compound, symmetry, theory, result
Sc8GaAl2, Immm, DFT (r2SCAN), maximum spin moment within an atomic sphere 0.55 μB
InCmS3, Pmc21, DFT (r2SCAN), maximum spin moment within an atomic sphere 6.72 μB; E(best non-AM order) − E(best AM order) -0.4 meV per magnetic atom